{"compound": "ScHf3", "space_group": "Pmmn", "method": "DFT-r2SCAN", "worst-axis ρ_0λ [×10⁻¹⁶ Ω m²]": 20.5}
{"compound": "YLa₃Sb₂", "space_group": "Immm, no. 71", "method": "r2SCAN+rVV10", "worst-axis ρ_0λ [×10⁻¹⁶ Ω m²]": 42.7, "transport spin polarization P_t [%]": 48}